Simulation summary

compound & space group & case & method & remark & result \\
\hline
hafnon (HfSiO$_4$) & - & $\mathrm{Ti_{Hf}}$-$\mathrm{Si_{Hf}}$ & r²SCAN & the host may rearrange around Si_Hf–Ti_Hf(+2) & transition level ε(1+/2+) measured from the VBM -0.23 eV \\
InAl$_4$Sb$_5$ & Imm2, #44 & point defect $\mathrm{O_{Sb}}$, 2b (0, 0.5, 0.22) & r2SCAN+rVV10 with HSE06 band edges & - & transition level ε(1-/1+) measured from the VBM 0.22 eV; transition level ε(1-/1+) measured down from the CBM 1.38 eV \\
Ba2PtZrO6 & Fm-3m & N on O's site & r2SCAN with HSE06 band edges & - & transition level ε(0/1+) measured from the VBM 1.29 eV; transition level ε(0/1+) measured down from the CBM 2.02 eV; transition level ε(1-/0) measured from the VBM 1.71 eV; transition level ε(1-/0) measured down from the CBM 1.60 eV \\
O$_{66.67}$Te$_{33.33}$ glass & - & point defect $\mathrm{H_{O}}$, averaged over sites & r²SCAN & the same calculation in HSE06 failed its lab check; a learned potential made the glass & transition level ε(0/1+) measured from the VBM 2.29 eV; transition level ε(1-/0) measured from the VBM 1.40 eV; transition level ε(1-/1+) measured from the VBM 1.85 eV \\
CdZnSe$_2$ & P3m1, #156 & point defect $\mathrm{Cd_{i}}$ & r2SCAN+rVV10 with HSE06 band edges & further charges may be stable & transition level ε(0/2+) measured from the VBM 1.55 eV; transition level ε(0/2+) measured down from the CBM 0.21 eV \\
kermesite (Sb2OS2) & P-1 & V on Sb's site, site 2i at 0.04 0.67 0.13 & r2SCAN+rVV10 with HSE06 band edges & further charges may be stable & transition level ε(0/2+) measured from the VBM 1.13 eV \\
AgIn2SbTe2 & Cmc21 & Sb vacancy & DD-RSH-CAM & - & transition level ε(1-/0) measured from the VBM 0.07 eV; transition level ε(1-/0) measured down from the CBM 0.48 eV \\
monoclinic HfO$_2$ & - & $\mathrm{Ta_{Hf}}$-$\mathrm{C_{O}}$ & HSE06 & the host may rearrange around C_O–Ta_Hf(+5); C_O–Ta_Hf(+5) may not be converged & transition level ε(4+/5+) measured from the VBM 2.19 eV; transition level ε(4+/5+) measured down from the CBM 3.50 eV \\
Ba$_3$CdTa$_2$O$_9$ & P$\bar{3}$m1, #164 & point defect $\mathrm{Ba_{Cd}}$ & HSE06 & - & transition level ε(0/2+) measured from the VBM 1.28 eV; transition level ε(0/2+) measured down from the CBM 3.81 eV \\
half-Heusler NbRuSb & - & point defect $\mathrm{Se_{Sb}}$ & DD-RSH-CAM & further charges may be stable & transition level ε(0/1+) measured from the VBM 0.82 eV; transition level ε(0/1+) measured down from the CBM 0.00 eV \\
SrTiN2 & P4/nmm & Sr vacancy & r2SCAN with HSE06 band edges & further charges may be stable & transition level ε(2-/1+) measured from the VBM 0.23 eV; transition level ε(2-/1+) measured down from the CBM 1.73 eV \\
β-Ga$_2$O$_3$ & - & point defect $\mathrm{Ca_{Ga}}$ & HSE06 & - & transition level ε(0/1+) measured from the VBM 0.45 eV; transition level ε(0/1+) measured down from the CBM 3.74 eV; transition level ε(1-/0) measured from the VBM 0.77 eV; transition level ε(1-/0) measured down from the CBM 3.42 eV \\